DFT results

At the SevenNet-l3i5 (machine-learned potential) level, NbMoWCrN$_2$ (P4mm) shows a volume of the unit cell of 72.28 Å³, a number of atoms in the cell of 6 and a volume per atom of 12.05 Å³.
According to r2SCAN+D3(BJ), InSiS$_3$ (P$\bar{3}$1m) has a conventional cell volume of 217.7 Å³ and a number of atoms in the cell of 10.
At the PET-MAD-S 1.6 (machine-learned potential) level, ordered Mg$_{0.2}$Cd$_{0.2}$Zn$_{0.6}$S (R3m) shows a unit cell volume (hexagonal axes) of 638.6 Å³ and a number of atoms in the cell of 30.
According to GGA-PBEsol, BaSr$_2$MgAs$_2$O (I4mm) has a unit-cell volume (Z = 2) of 364.0 Å³.
At the r²SCAN level, Am$_2$MoN$_4$ (Fddd) shows a cell volume V (Z = 8) of 863.5 Å³.
According to r2SCAN+D4, HgTaI$_2$Br$_5$ (P1) has a unit-cell volume of 331.8 Å³ and a number of formula units Z of 1.
According to PET-OMat-S (machine-learned potential), silicon diselenide (C222$_1$) has a conventional cell volume (Z = 8) of 717.8 Å³.
According to r²SCAN, ScIrIn$_5$ (P4/mmm) has a cell volume (Z = 1) of 153.4 Å³.
According to r²SCAN, Mg$_2$Ag$_2$Sn (P4/mbm) has a unit cell volume (Z = 2) of 199.7 Å³.
According to MACE-MPA-0+D3(BJ) (machine-learned potential), ScHfTaO$_6$ (P4$_2$nm) has a volume of the unit cell (Z = 2) of 219.6 Å³.
At the r²SCAN level, chalcopyrite silver aluminum sulfide (remark: doubtful: two programs disagree under PBEsol) shows a unit cell volume of 338.6 Å³ and a number of atoms in the cell of 16.
At the GGA-PBEsol level, In$_5$AsSb$_4$ (R3m) shows a cell volume V (hexagonal axes) of 999.4 Å³ and a number of formula units Z of 3.
At the GGA-PBEsol level, Sn3C2Ge (C2221) shows a cell volume V of 487.9 Å³ and a number of atoms in the cell of 24.
At the r²SCAN level, Sc$_3$NiAl$_5$ (P$\bar{6}$2m) shows a cell volume (Z = 1) of 158.0 Å³.
At the SevenNet-0+D3(BJ) (machine-learned potential) level, rutile germanium dioxide (P4$_2$/mnm) shows a unit cell volume (Z = 2) of 57.45 Å³.
At the GGA-PBE level, CdZrNSb (P3m1) shows a cell volume of 100.9 Å³, a number of atoms in the cell of 4 and a volume per atom of 25.22 Å³.
At the HSE level, triuranium silicide (Pm$\bar{3}$m) shows a cell volume of 75.22 Å³ and a number of atoms in the cell of 4.
At the r²SCAN level, Zr3Cu (P4/mmm) shows a cell volume V of 81.00 Å³ and a number of formula units Z of 1.
At the r²SCAN level, IrGe (Pnma) shows a cell volume (Z = 4) of 125.0 Å³.
According to HSE, Tl$_5$BiTe$_4$ (C2/m) has a unit-cell volume (20 atoms) of 740.7 Å³.
At the rVV10 level, 1T-platinum diselenide shows a unit cell volume of 64.82 Å³, a number of formula units Z of 1 and a volume per atom of 21.61 Å³.
At the GGA-PBEsol level, W$_7$Co (Im$\bar{3}$m) shows a conventional cell volume (16 atoms) of 242.8 Å³.
At the DFT-LDA level, Co$_4$NiRuCu$_2$ (P2/m) shows a volume of the unit cell of 85.60 Å³ and a number of formula units Z of 1.
According to r2SCAN+rVV10, ZrNb$_2$O$_7$ (C2/c) has a conventional cell volume of 489.6 Å³ and a number of atoms in the cell of 40.
At the HSE level, Sr4Pt2Cd6Al5Ga3 (Fmm2) shows a unit-cell volume of 1858 Å³, a number of formula units Z of 4 and a volume per atom of 23.22 Å³.
According to r²SCAN, SrRuO$_5$ (P$\bar{1}$) has a unit-cell volume of 228.1 Å³ and a number of formula units Z of 2.
According to r²SCAN, PtWCl6 (C2/m) has a volume of the conventional unit cell (32 atoms) of 831.4 Å³ and a volume per atom of 25.98 Å³.
According to r2SCAN+D4, TiRh (P4/mmm) has a unit cell volume (2 atoms) of 29.22 Å³ and a volume per atom of 14.61 Å³.
According to PET-OMAD-S (machine-learned potential), HfMoN$_2$ (P$\bar{6}$m2) has a unit cell volume of 42.11 Å³ and a number of formula units Z of 1.
At the r2SCAN+D3(BJ) level, BiSb$_3$S$_2$Se$_2$Te$_2$ (Pm) shows a cell volume of 287.0 Å³ and a number of formula units Z of 1.
According to r2SCAN+rVV10, Na$_6$SrBr$_8$ (Fm$\bar{3}$m) has a volume of the conventional unit cell (60 atoms) of 1680 Å³ and a volume per atom of 28.00 Å³.
At the DFT-LDA level, NaLaTe$_2$ (R$\bar{3}$m) shows a unit cell volume (hexagonal axes, Z = 3) of 391.0 Å³.